Cd3Zn2STe4 (Cm) / DFT (PBEsol) / unit-cell volume 589.2 Å³ / number of formula units Z 2
beta-gallium telluride / DFT (LDA) / unit cell volume (8 atoms) 234.6 Å³
MgHg2Zn3O6 (P3m1) / hybrid DFT (HSE06) / cell volume 162.3 Å³ / number of atoms in the cell 12 / volume per atom 13.52 Å³
TiFeO3 (Cmcm) / MACE-MPA-0 (machine-learned potential) / unit cell volume (20 atoms) 204.0 Å³
ScLaZnIn (F-43m) / MS-PBEl / volume of the conventional unit cell 401.4 Å³ / number of formula units Z 4
Hf2Cr3Mn (R-3m) / hybrid DFT (HSE06) / volume of the unit cell (hexagonal axes, 18 atoms) 256.2 Å³ / volume per atom 14.23 Å³
Ni3AgSn2Bi (Cm) / DFT (PBEsol) / unit-cell volume 245.0 Å³ / number of atoms in the cell 14
BiSb2 (Cm) / r2SCAN+rVV10 / cell volume (Z = 4) 389.0 Å³
BaYGaS4 (P21/m) / r2SCAN+rVV10 / unit cell volume 342.9 Å³ / number of formula units Z 2
YZnSn (P63/mmc) / DFT (PBEsol) / unit-cell volume (Z = 2) 130.3 Å³
EuGeN2 (P3m1) / MACE-MPA-0 (machine-learned potential) (remark: doubtful: it relaxed to a cell whose proportions differ from the given one's by over 8%) / volume of the conventional unit cell (4 atoms) 63.92 Å³
Ru4NiPd3Si4 (I-42m) / DFT (PBEsol) / cell volume 321.6 Å³ / number of formula units Z 2 / volume per atom 13.40 Å³
ordered Cd0.4Hg0.6Se (R3m) / r2SCAN+SOC / cell volume (hexagonal axes, 30 atoms) 872.1 Å³ / volume per atom 29.07 Å³
Na3LiSi2O6 (P21) / r2SCAN+rVV10 / cell volume V (24 atoms) 285.4 Å³
magnesium metasilicate (C2/m) / DFT (r2SCAN) / unit cell volume 198.7 Å³ / number of atoms in the cell 20
Ba2Lu2S5 (Ima2) / DFT (PBEsol) / volume of the conventional unit cell 1021 Å³ / number of formula units Z 4 / volume per atom 28.36 Å³
CaPd2As2 (I4/mmm) / DFT (r2SCAN) / unit cell volume 189.6 Å³ / number of atoms in the cell 10 / volume per atom 18.96 Å³
In2AlAs2P (Cm) / PET-OMat-S (machine-learned potential) / volume of the unit cell 315.9 Å³ / number of formula units Z 2
ordered Cd0.5Zn0.5GeP2 (I-4) / hybrid DFT (HSE06) / cell volume V (16 atoms) 340.5 Å³
lutetium oxyiodide (P4/nmm) / r2SCAN+rVV10 / unit cell volume (Z = 2) 135.2 Å³
Sr7W4O19 (C2/m) / hybrid DFT (HSE06) / unit cell volume (60 atoms) 795.6 Å³
W2HI2Br3 (Ama2) / r2SCAN+U+rVV10 / unit cell volume (32 atoms) 1008 Å³
NiAgSn2 (P-3m1) / DFT (r2SCAN) / volume of the unit cell 79.28 Å³ / number of formula units Z 1 / volume per atom 19.82 Å³
PtSbSe (P213) / DFT (LDA) / volume of the conventional unit cell 248.8 Å³ / number of formula units Z 4 / volume per atom 20.73 Å³